As measured, BN (cubic, F-43m) at ambient pressure has a band gap of 6.4 eV. With r2SCAN+D3(BJ), we obtain for c-BN (pressurized to 16 GPa) a theoretical E_g of 5.06 eV.
With r2SCAN, we obtain for CoTiS2 [P-3m1] a theoretical E_g of 0.00 eV.
With HSE06, we obtain for Pb4Sn2P2O13 [Imm2] (on the lattice of Pb4Sn2Sb2O13) a theoretical E_g of 1.65 eV.
With PBE, we obtain for cubic K2OsBr6 a theoretical E_g of 0.00 eV.
Calculations on trigonal GaAl2P3 [P3m1] with HSE06 yield a theoretical E_g of 2.25 eV.
Calculations on tetragonal Ga2AlSb3 [I-4m2] with PW91 yield a theoretical E_g of 0.34 eV.
Calculations on LiWN2H3 [P-6m2] with HSE06 yield a theoretical E_g of 2.39 eV.
Calculations on triclinic BePdF6 [P1] with r2SCAN yield a theoretical E_g of 1.77 eV.
Calculations on rock-salt TaC (under biaxial strain of +1.6% in the (001) plane, other dimensions fixed) with r2SCAN yield a theoretical E_g of 0.00 eV.
Calculations on Cd6Ti6TeO20 [P1] with HSE06 yield a theoretical E_g of 3.69 eV.
With PBE, we obtain for FeS2 [R-3m] (no spin) a theoretical E_g of 0.47 eV.
Calculations on CuAu-ordered GaAlN2 [P-4m2] with HSE06@PBE yield a theoretical E_g of 4.18 eV.
Calculations on NaAuF4 [P42/m] with DD-r2SCANH with spin-orbit coupling yield a theoretical E_g of 8.61 eV.
Calculations on orthorhombic LuAcS3 [Pnma] with PBEsol yield a theoretical E_g of 0.54 eV.
Calculations on K2NiF4 [I4/mmm] with PBEsol yield a theoretical E_g of 0.52 eV.
As measured, unstrained PtS (P42/mmc) has an optical gap of 0.8 eV (298 K). With HSE06@PBE, we obtain for tetragonal PtS (+3% [001] uniaxial strain, lateral dimensions fixed) a theoretical E_g of 1.30 eV.